r²SCAN run on CsRb4F5 in I4/m, tetragonal finished: unit cell volume = 467.4 Å³, number of formula units Z = 2
r²SCAN run on Zn2CrSe3 in Imm2 finished: cell volume (12 atoms) = 279.4 Å³
PW91 run on WGa3 in I4/mmm finished: conventional cell volume = 124.9 Å³, number of atoms in the cell = 8
MACE-MPA-0 (machine-learned potential) run on Ag2Cu4AsPS8 in Pm, monoclinic finished: volume of the unit cell = 312.1 Å³, number of formula units Z = 1, volume per atom = 19.50 Å³